{"compound": "TiVGeC", "space_group": "P-6m2", "method": "r²SCAN", "resistivity times mean free path along worst axis [×10⁻¹⁶ Ω m²]": 22.8}
{"compound": "La3Rh8Sn", "space_group": "R3m", "method": "r²SCAN", "resistivity times mean free path along worst axis [×10⁻¹⁶ Ω m²]": 22.2}
{"compound": "Zr2FeP", "space_group": "P2_1/m", "method": "r²SCAN", "resistivity times mean free path along worst axis [×10⁻¹⁶ Ω m²]": 48.7}
{"compound": "EuNi2Si2", "space_group": "I4/mmm", "method": "r²SCAN", "resistivity times mean free path along worst axis [×10⁻¹⁶ Ω m²]": 14.5}
{"compound": "Pd2NiGa", "space_group": "Fmmm", "method": "r²SCAN", "resistivity times mean free path along worst axis [×10⁻¹⁶ Ω m²]": 18.5}
{"compound": "ordered Mg2In2.5Al0.5", "space_group": "P4/mmm", "method": "r²SCAN", "resistivity times mean free path along worst axis [×10⁻¹⁶ Ω m²]": 11.5}
{"compound": "ScAu2Zn3", "space_group": "P6/mmm", "method": "r²SCAN", "resistivity times mean free path along worst axis [×10⁻¹⁶ Ω m²]": 30.8}
{"compound": "V2Pd8Ge", "space_group": "Immm", "method": "r²SCAN", "resistivity times mean free path along worst axis [×10⁻¹⁶ Ω m²]": 41.5}
{"compound": "CoPTe", "space_group": "Pmn2_1", "method": "r²SCAN", "resistivity times mean free path along worst axis [×10⁻¹⁶ Ω m²]": 118}
{"compound": "La3Ni2In3", "space_group": "P-62m", "method": "r²SCAN", "resistivity times mean free path along worst axis [×10⁻¹⁶ Ω m²]": 26.4}
{"compound": "Mg2Zr2GaAl", "space_group": "P-6m2", "method": "r²SCAN", "resistivity times mean free path along worst axis [×10⁻¹⁶ Ω m²]": 39.7}
{"compound": "Mg4IrGa", "space_group": "I4/mcm", "method": "r²SCAN", "resistivity times mean free path along worst axis [×10⁻¹⁶ Ω m²]": 15.4}